Crystal; Space group; Theory; Result
Cd3AlGa2As3Se3; Cm; DFT-r2SCAN; "volume of the unit cell 611.6 Å³; number of formula units Z 2"
Br2 Cl4 Rb2 Zr1; I4/m; DFT-PBEsol; "volume of the conventional unit cell 552.0 Å³; number of formula units Z 2; volume per atom 30.67 Å³"
C1 Ge1 Si6; Pm; DFT-PBE; "cell volume 143.4 Å³; number of formula units Z 1; volume per atom 17.92 Å³"
Hg2 Mg1 Te4 Zn1; R3m; DFT-PBEsol; "volume of the unit cell (hexagonal axes) 781.1 Å³; number of atoms in the cell 24"
Hf2 Se4 Te2 W1; P3m1; rVV10; "cell volume 233.3 Å³; number of formula units Z 1"
Au2 Cu1 Sr3; Cmcm; r²SCAN+rVV10; "unit cell volume 684.2 Å³; number of atoms in the cell 24"
W3MoS8; P-6m2; rev-vdW-DF2; "conventional cell volume (12 atoms) 215.6 Å³; volume per atom 17.97 Å³"
Al4 Cd1 P4 S1; R3m; PET-OMat-S (machine-learned potential); "unit cell volume (hexagonal axes) 651.0 Å³; number of formula units Z 3"
C2 In1 Lu6 Zn1; P4/mmm; DFT-PBEsol; volume of the unit cell (10 atoms) 208.1 Å³
Al7 Cr1 H4 O14; P21; r²SCAN+U; cell volume V (52 atoms) 402.0 Å³
Ta3GeSi5; Cm; AM05; "cell volume V 261.8 Å³; number of formula units Z 2"
Br1 Cl3 Pb2; Pmc21; r²SCAN+rVV10; "cell volume 359.3 Å³; number of formula units Z 2"